First-principles data

With HSE06+SOC, we obtain for conduction electrons in actinium oxychloride in P4/nmm a 600 K Seebeck coefficient when doped to 1e+18 carriers per cubic centimeter of -498 μV/K, a 600 K Seebeck coefficient when doped to 1e+19 carriers per cubic centimeter of -302 μV/K and a 600 K Seebeck coefficient when doped to 1e+20 carriers per cubic centimeter of -126 μV/K.
Calculations on p-type transport in GaBe2CuTe4 in I-42m with HSE06+SOC yield a 600 K Seebeck coefficient when doped to 1e+18 carriers per cubic centimeter of 516 μV/K, a 600 K Seebeck coefficient when doped to 1e+19 carriers per cubic centimeter of 325 μV/K, a 600 K Seebeck coefficient when doped to 1e+20 carriers per cubic centimeter of 164 μV/K and a 600 K Seebeck coefficient when doped to 1e+21 carriers per cubic centimeter of 59 μV/K.
With r2SCAN+SOC, we obtain for conduction electrons in NbGaBaO5 in C2/c a 600 K Seebeck coefficient when doped to 1e+18 carriers per cubic centimeter of -702 μV/K, a 600 K Seebeck coefficient when doped to 1e+19 carriers per cubic centimeter of -504 μV/K, a 600 K Seebeck coefficient when doped to 1e+20 carriers per cubic centimeter of -312 μV/K and a 600 K Seebeck coefficient when doped to 1e+21 carriers per cubic centimeter of -141 μV/K.
Calculations on p-type transport in clinoenstatite (magnesium metasilicate) with HSE06+SOC (remark: The holes are so heavy that they may hop rather than move in bands, which the calculation assumes) yield a 600 K Seebeck coefficient when doped to 1e+18 carriers per cubic centimeter of 771 μV/K, a 600 K Seebeck coefficient when doped to 1e+19 carriers per cubic centimeter of 573 μV/K, a 600 K Seebeck coefficient when doped to 1e+20 carriers per cubic centimeter of 375 μV/K and a 600 K Seebeck coefficient when doped to 1e+21 carriers per cubic centimeter of 180 μV/K.
With HSE06+SOC, we obtain for p-type transport in CoMoB in Pnma a 600 K Seebeck coefficient when doped to 1e+18 carriers per cubic centimeter of 5 μV/K, a 600 K Seebeck coefficient when doped to 1e+19 carriers per cubic centimeter of 5 μV/K, a 600 K Seebeck coefficient when doped to 1e+20 carriers per cubic centimeter of 7 μV/K and a 600 K Seebeck coefficient when doped to 1e+21 carriers per cubic centimeter of 19 μV/K.
Calculations on conduction electrons in CdY2Ge2 in P4/mbm with r2SCAN+SOC (remark: The undoped crystal's own electrons and holes change the coefficient by 10 μV/K or more up to 10²¹ per cm³ at 300 K, up to 10²¹ at 600 K and up to 10²¹ at 900 K, and the second set's often at heavier doping and lower temperature too. Those values, of which some even have their sign reversed, hang on the overlap, and on giving electrons and holes the same relaxation time. r2SCAN can close a real gap. HSE06 gives these bands no gap) yield a 600 K Seebeck coefficient when doped to 1e+18 carriers per cubic centimeter of 1 μV/K, a 600 K Seebeck coefficient when doped to 1e+19 carriers per cubic centimeter of 1 μV/K, a 600 K Seebeck coefficient when doped to 1e+20 carriers per cubic centimeter of 1 μV/K and a 600 K Seebeck coefficient when doped to 1e+21 carriers per cubic centimeter of 4 μV/K.
Calculations on conduction electrons in ZrTl2S3 in P21/m with r2SCAN+SOC (remark: The undoped crystal's own electrons and holes change the coefficient by 10 μV/K or more up to 10¹⁸ per cm³ at 900 K, and the second set's often at heavier doping and lower temperature too. Those values hang on the gap, and on giving electrons and holes the same relaxation time. r2SCAN usually makes a gap too narrow. HSE06 gives these bands a gap of 1.31 eV) yield a 600 K Seebeck coefficient when doped to 1e+18 carriers per cubic centimeter of -696 μV/K, a 600 K Seebeck coefficient when doped to 1e+19 carriers per cubic centimeter of -497 μV/K, a 600 K Seebeck coefficient when doped to 1e+20 carriers per cubic centimeter of -300 μV/K and a 600 K Seebeck coefficient when doped to 1e+21 carriers per cubic centimeter of -115 μV/K.
Calculations on p-type transport in lanthanum dititanate pyrochlore with HSE06+SOC yield a 600 K Seebeck coefficient when doped to 1e+18 carriers per cubic centimeter of 756 μV/K, a 600 K Seebeck coefficient when doped to 1e+19 carriers per cubic centimeter of 558 μV/K, a 600 K Seebeck coefficient when doped to 1e+20 carriers per cubic centimeter of 363 μV/K and a 600 K Seebeck coefficient when doped to 1e+21 carriers per cubic centimeter of 181 μV/K.